First-principles data

* NdTm$_4$OsTe$_4$ (Cm, monoclinic), compare: mixture: LDA (remark: 4f moments left out) largest moment on an atom in LDA 0.00 μB